DFT results

MgSiPSb (I212121) by MACE-MPA-0+D3(BJ) (machine-learned potential) -> volume of the unit cell 387.2 Å³, number of formula units Z 4
Nb3Mo2CrC4N2 (C2/m) by PET-OMat-S (machine-learned potential) (remark: not the ground state) -> volume of the unit cell 259.3 Å³, number of atoms in the cell 24
Co₉Rh (Amm2) by GGA-PBE -> volume of the unit cell 225.6 Å³, number of formula units Z 2
BaSr₃Ti₄O₁₂ (Cm) by r2SCAN meta-GGA -> volume of the unit cell 488.8 Å³, number of formula units Z 2
NbIn (P2₁/m) by MACE-MPA-0 (machine-learned potential) -> volume of the unit cell 78.40 Å³, number of formula units Z 2, volume per atom 19.60 Å³
MgGa₂HfO₆ (R3) by r2SCAN meta-GGA -> volume of the unit cell (hexagonal axes) 314.5 Å³, number of formula units Z 3
VFeSb (P6₃/mmc) by r2SCAN meta-GGA -> volume of the unit cell (6 atoms) 90.00 Å³, volume per atom 15.00 Å³
PdNiSi (Amm2) by GGA-PBEsol -> volume of the unit cell 225.3 Å³, number of atoms in the cell 18
ferric chloride (Imm2) by r2SCAN+U+rVV10 -> volume of the unit cell (8 atoms) 210.6 Å³, volume per atom 26.33 Å³
CaRhIrAs2 (I-4m2) by r2SCAN meta-GGA -> volume of the unit cell 187.8 Å³, number of atoms in the cell 10
Sr2Ni3O5 (Immm) by PBE+U -> volume of the unit cell (Z = 2) 252.2 Å³
MnFeNi₂Sb₂ (P-4m2) by r2SCAN+rVV10 -> volume of the unit cell (6 atoms) 100.4 Å³, volume per atom 16.74 Å³